Calculations on ScZrPd2Sn2 (R3m) with r2SCAN meta-GGA yield a plasma energy of 2.79 eV, a vF,rms of 3.74 ×10⁵ m/s, a ρλ of 25.1 ×10⁻¹⁶ Ω m², a smallest principal plasma frequency of 2.33 eV, a highest plasma frequency ωp in any direction of 3.00 eV and a ρλ product along the best axis of 21.7 ×10⁻¹⁶ Ω m².

Calculations on V3MoRu (C2/m) with r2SCAN meta-GGA yield an avg. Bader vol. (V) of 10.8 Å^3, an avg. Bader vol. (Mo) of 17.2 Å^3 and an avg. Bader vol. (Ru) of 18.6 Å^3.

With r2SCAN with HSE06 band edges, we obtain for a C dopant on a Sb site in CaAgSb (Pnma) (at the chemical potential limit most favorable to the defect) a defect formation energy E^f for a mid-gap Fermi level of 3.03 eV.

With HSE06 hybrid DFT, we obtain for WNi2 (Immm) a density of states within about 0.2 eV of the Fermi energy of 0.385 states/eV per atom, a mean carrier speed at the Fermi energy of 6.360 10⁵ m/s, a VRH shear modulus G of 117.2 GPa, a modulus of elasticity (Hill average) of 308.5 GPa, a Poisson's ratio (Voigt–Reuss–Hill average) of 0.316 and a polycrystalline longitudinal sound velocity of 5.600 km/s.

With HSE06 hybrid DFT, we obtain for BaZn3S4 (P3_121) a calculated energy gap of 3.21 eV.

With DFT (PBEsol), we obtain for Ba2AgCd4Al3 (P-4m2) (on the lattice of Ba2AgIn4Al3) (remark: doubtful) a density of states within about 0.2 eV of the Fermi energy of 0.652 states/eV per atom.

With r2SCAN meta-GGA, we obtain for ScIn(PO4)2 (I-4m2) a closest P–O contact distance of 1.54 Å, a closest Sc–O contact distance of 2.18 Å and a closest In–O contact distance of 2.20 Å.

With r2SCAN meta-GGA, we obtain for SrNbAsO6 (P312) a calculated energy gap of 2.90 eV.

Calculations on SrGa3Al (I4mm) with r2SCAN meta-GGA yield a (ρλ)_max (worst transport axis) of 51.5 ×10⁻¹⁶ Ω m².

With DFT (PBEsol), we obtain for RuAg (P4/mmm) a lowest zone-centre optic mode frequency (negative when imaginary) of 131.2 cm^-1.

With r2SCAN meta-GGA, we obtain for FeNi5P (P4/mmm) a formation energy from the elements of -0.29 eV/atom.

With r2SCAN meta-GGA, we obtain for Pb2IrO4 (P4/mmm) (fixed Ba2IrO4 cell) an average nearest-neighbour interatomic distance of 2.176 Å and an average nearest-neighbor distance at the 8-coordinate Pb site of 2.821 Å.